When CdRhF6 [No. 148] is calculated with DFT (r2SCAN), the V/N is 13.7 A^3/atom.
When hydrogen iodide (HI) [No. 81] is calculated with r2SCAN+D4, the E_f is 0.02 eV per atom.